Calculated properties

formula, space group, system, functional, remark, result
MnTi3V2(PO4)6, R3, -, HSE, -, "calculated smallest direct band-gap energy E_g,dir 1.67 eV"
V7Si, #139, -, r²SCAN, -, enthalpy of formation -0.19 eV per atom
scheelite-type VYO4, -, at 600 K, r²SCAN, -, κ_lat 3.9 W m-1 K-1; lattice contribution to thermal conductivity in the isotopically pure limit 3.9 W m-1 K-1; polycrystalline lattice thermal conductivity (100 nm grain size) 3.4 W m-1 K-1; lattice contribution to the thermal diffusivity 1.2 mm²/s; heat capacity at constant volume (C_v) 3.20 MJ/(m³ K); heat-capacity-weighted anharmonic phonon linewidth as a percentage of frequency 3.4
InRbS2, #119, -, LDA, -, calculated electronic band gap 1.50 eV
Ra2Si5N8, #31, -, r²SCAN, -, volume per atom 12.9 A^3/atom
P4/nmm HfSiS(001) on Pmc21 ScAlN2(010) [wurtzite (10-10)], -, -, r2SCAN+rVV10, this method failed a lab check: work of separation, interfacial work of separation 0.794 J/m²
AlCsBr4, #62, mobile electrons, HSE06 + SOC, -, Seebeck coefficient S at T = 300 K and doping concentration 1e+18 cm⁻³ -366 μV K⁻¹; Seebeck coefficient S at T = 300 K and doping concentration 1e+19 cm⁻³ -180 μV K⁻¹; Seebeck coefficient S at T = 300 K and doping concentration 1e+20 cm⁻³ -53 μV K⁻¹
monoclinic ZrO2, -, O interstitial paired with the H interstitial (O(i)–H(i)), HSE, -, net spin moment at charge +1 0 Bohr magnetons; net spin moment at charge -1 0 Bohr magnetons; net spin moment at charge -3 0 Bohr magnetons
Th3P4-type Gd3S4, -, -, r²SCAN, -, mean atoms-in-molecules (AIM) charge on Gd 1.81 e; mean atoms-in-molecules (AIM) charge on S -1.36 e
YCrTeO6, P-31c, -, r2SCAN+U, -, θ_CW -31 K
Zr3Hf4ScN8, #166, -, r²SCAN, -, reflectance at 450 nm 78 %; reflectance at 550 nm 91 %; reflectance at 633 nm 94 %; reflectance at 650 nm 94 %
SnInPd2Sr, #11, -, r²SCAN, -, average Bader volume of Sr 19.8 Å^3; average Bader volume of Pd 24.8 Å^3; average Bader volume of In 23.5 Å^3; average Bader volume of Sn 24.0 Å^3